Within rSCAN, L10 PdPt (P4/mmm) (remark: doubtful: the average over energy may be far from the value at the Fermi level itself, and can even change the other way) is found to have a DOS near E_F (about ±0.4 eV) of 1.494 states/eV per atom.
Cr2MnO6 (#4) was studied in r²SCAN+U, where its ρ_calc equals 5.04 g/cc and its DOS(E_F) equals 0.123 per eV per atom.